We ran PBEsol+D3(BJ) on the (0 1 0) surface plane of Ag2SnTe3 (Fdd2) (20.3 Å thick film) and found that its calculated E_gap is 0.15 eV. In the lab, bulk Ag2SnTe3 (phase not stated) shows a band gap of 0.08 eV (electrical).